Simulation summary

1. FeBi₂F₈ (C2/m, No. 12): r2SCAN+U modulus of the Fe atomic spin moment with SO coupling 3.44 μB
2. Ce3PuO8 (Cmmm): r2SCAN modulus of the Pu atomic spin moment with SO coupling 3.42 μB, total spin magnetic moment with spin-orbit coupling 3.84 μB per formula unit
3. Sn₁₆Co₄Ba₃ (I4/mmm, No. 139): r2SCAN modulus of the Co atomic spin moment with SO coupling 0.21 μB, total spin magnetic moment with spin-orbit coupling 0.70 μB per formula unit
4. Sr3UZr2N6 (C2/m): r2SCAN modulus of the U atomic spin moment with SO coupling 0.81 μB
5. Am₂FeBaS₅ (I4/mcm, No. 140): r2SCAN modulus of the Fe atomic spin moment with SO coupling 3.42 μB, modulus of the Am atomic spin moment with SO coupling 5.80 μB, modulus of the S atomic spin moment with SO coupling 0.15 μB, total spin magnetic moment with spin-orbit coupling 7.70 μB per formula unit
6. PuTl₃S₃ (P2₁/m, No. 11): r2SCAN+rVV10 modulus of the Pu atomic spin moment with SO coupling 4.49 μB, total spin magnetic moment with spin-orbit coupling 4.83 μB per formula unit
7. MgRhIrO6 (P-31c): r2SCAN modulus of the Rh atomic spin moment with SO coupling 0.37 μB, modulus of the Ir atomic spin moment with SO coupling 0.50 μB, modulus of the O atomic spin moment with SO coupling 0.18 μB, total spin magnetic moment with spin-orbit coupling 2.30 μB per formula unit
8. Tc₂SnF₈ (C2/m, No. 12): r2SCAN+rVV10 modulus of the Tc atomic spin moment with SO coupling 0.93 μB
9. NiIr₂Si (I4/mcm, No. 140): r2SCAN modulus of the Ni atomic spin moment with SO coupling 0.39 μB, total spin magnetic moment with spin-orbit coupling 0.51 μB per formula unit
10. IrGdSi₃ (I4mm, No. 107): r2SCAN modulus of the Gd atomic spin moment with SO coupling 7.02 μB
11. K2ReF6 (P42/mnm): r2SCAN modulus of the Re atomic spin moment with SO coupling 1.46 μB, total spin magnetic moment with spin-orbit coupling 2.94 μB per formula unit
12. Bi₃Eu₅ (P6₃/mcm, No. 193): r2SCAN+rVV10 modulus of the Eu atomic spin moment with SO coupling 6.93 μB, total spin magnetic moment with spin-orbit coupling 35.97 μB per formula unit
13. SnPaI₆ (C2/m, No. 12): r2SCAN+rVV10 modulus of the Pa atomic spin moment with SO coupling 0.96 μB
14. Cu₂Pd₄MnTe (R3̄m, No. 166): r2SCAN modulus of the Mn atomic spin moment with SO coupling 4.19 μB
15. LaCm₃(PO₄)₄ (Cm, No. 8): r2SCAN magnitude of the Cm spin magnetic moment with spin-orbit coupling 6.31 μB, total spin magnetic moment with spin-orbit coupling 6.84 μB per formula unit
16. PuCuNaCl₆ (P3̄1c, No. 163): r2SCAN+U+rVV10 modulus of the Pu atomic spin moment with SO coupling 3.74 μB, total spin magnetic moment with spin-orbit coupling 3.86 μB per formula unit
17. MnCd₂CsI₈ (P1̄, No. 2): r2SCAN+U+rVV10 modulus of the Mn atomic spin moment with SO coupling 4.33 μB, total spin magnetic moment with spin-orbit coupling 4.08 μB per formula unit
18. Zr₂UF₁₂ (C2/m, No. 12): r2SCAN+U modulus of the U atomic spin moment with SO coupling 1.62 μB
19. Fe₃TaTi₂ (P4/mmm, No. 123): r2SCAN modulus of the Ti atomic spin moment with SO coupling 0.62 μB, modulus of the Fe atomic spin moment with SO coupling 1.33 μB
20. Pd₂ZrLaSb₂ (P3̄m1, No. 164): r2SCAN modulus of the Zr atomic spin moment with SO coupling 0.26 μB
21. PuRb₂Cl₆ (Cmc2₁, No. 36): r2SCAN+U modulus of the Pu atomic spin moment with SO coupling 3.67 μB, total spin magnetic moment with spin-orbit coupling 3.86 μB per formula unit
22. K3InNp2O9 (P-3m1): r2SCAN+U modulus of the Np atomic spin moment with SO coupling 0.98 μB
23. NaCa2PuS4 (P2/m): r2SCAN modulus of the Pu atomic spin moment with SO coupling 4.54 μB, total spin magnetic moment with spin-orbit coupling 4.84 μB per formula unit
24. RhNbHf₂ (P4/mmm, No. 123): r2SCAN modulus of the Nb atomic spin moment with SO coupling 0.19 μB